DFT results

Within PBEsol, TaNbS8 (space group P422) is found to have a unit cell volume (10 atoms) of 181.6 Å³. Within MACE-MPA-0 (machine-learned potential), HfGeSi4Sb8 (space group I-4) is found to have a unit-cell volume (28 atoms) of 775.4 Å³. Within LDA, Sn5GeSi3C3 (space group Cm) is found to have a unit cell volume of 467.3 Å³, a number of atoms in the cell of 24 and a volume per atom of 19.47 Å³. Sr3Ca2SnS6 (space group Cmcm) was studied in r2SCAN, where its unit cell volume equals 1234 Å³ and its number of atoms in the cell equals 48. ZnTe (space group F-43m) was studied in rev-vdW-DF2, where its unit-cell volume equals 231.3 Å³ and its number of atoms in the cell equals 8. HfSi5Mo2Ru4 (space group I4/mmm) was studied in PET-OMAD-S (machine-learned potential), where its unit cell volume equals 321.9 Å³, its number of formula units Z equals 2 and its volume per atom equals 13.41 Å³. Within PBE, Hg4SSeTe2 (space group P3m1) is found to have a volume of the unit cell (16 atoms) of 525.6 Å³. Within vdW-DF3-opt1, TiNb3P4 (space group Pmm2) is found to have a conventional cell volume of 120.3 Å³ and a number of atoms in the cell of 8. Cu3RuO5 (space group P-1) was studied in r2SCAN, where its unit-cell volume (Z = 2) equals 195.1 Å³. LaPd2Sb (space group R-3m) was studied in r2SCAN, where its unit cell volume (hexagonal axes) equals 268.9 Å³ and its number of formula units Z equals 3. Within LDA, InGaAs2 (space group Pmm2) is found to have a unit-cell volume of 99.43 Å³, a number of formula units Z of 1 and a volume per atom of 24.86 Å³. Within PET-OMAD-S (machine-learned potential), Hf2Ti3N5 (space group R-3m) is found to have a unit cell volume (hexagonal axes) of 305.2 Å³ and a number of formula units Z of 3.